Simulation summary

## cubic Cu1 Rh1 Sc1 Zr1 (F-43m)
r2SCAN results
mean atomic volume: 17.2 Å^3/atom

## amorphous Al31Hf28Ta24Y17 oxide
r2SCAN with HSE06's shift results
remark: a learned potential made the glass
calculated Tauc gap energy ET: 5.052 eV
refractive index n at λ = 633 nm: 1.996

## CoRh2Ir (I4/mmm)
r2SCAN results
bulk modulus B0: 271 GPa

## monoclinic As3 Bi4 S1 (001) (Pm), Bi-terminated, with 2 As beneath and, on the other side, Bi-terminated, with AsS beneath
r2SCAN+rVV10 results
averaged surface energy E_surf: 0.52 J/m²
mean direction-averaged surface stress (tensile positive): 1.1 N/m

## tetragonal B1 Ca1 Pd1 Pt2 (P4/mmm)
r2SCAN results
⟨q_Bader⟩(Ca): 1.42 e
⟨q_Bader⟩(Pd): -0.28 e
⟨q_Bader⟩(Pt): -0.65 e
⟨q_Bader⟩(B): 0.15 e

## tetragonal B2 In2 Ir5 Zn1 (P4/mbm), neutral vacant Zn site, Zn-rich
r2SCAN results
formation energy before geometry optimization: 1.82 eV

## monoclinic Cu1 La2 N1 Si1 (P2_1/m)
r2SCAN results
formation enthalpy: -0.92 eV/atom

## scheelite SrWO4 (I4_1/a), vacant W site
r2SCAN with HSE06 band edges results
(+2/+1) defect level above the top of the valence band: 1.37 eV
(+2/+1) defect level below the bottom of the conduction band: 4.67 eV
(-1/-3) defect level above the top of the valence band: 3.60 eV
(-1/-3) defect level below the bottom of the conduction band: 2.44 eV

## monoclinic Hf1 S1 Se2 (100) (P2_1/m), Se-terminated, with S beneath
r2SCAN+rVV10 results
Se surface-atom displacement along the outward normal, referenced to the slab center: 0.17 angstrom

## rhombohedral Ge2 Sr1 (R-3m)
r2SCAN results
⟨q_Bader⟩(Sr): 1.34 e
⟨q_Bader⟩(Ge): -0.67 e

## monoclinic C5H5NO3S (P2_1/c), at 3 GPa
HSE03 results
calculated bandgap energy: 4.00 eV

## tetragonal Cu1 Hf1 Pt2 (I4/mmm)
PBEsol results
electronic density of states near the Fermi level (within about 0.2 eV): 0.362 states/eV per atom
avg. Fermi velocity vF: 5.901 10⁵ m/s
VRH shear modulus G: 87.09 GPa
Hill-averaged Young's modulus: 231.2 GPa
c11: 283.8 GPa
c12: 192.4 GPa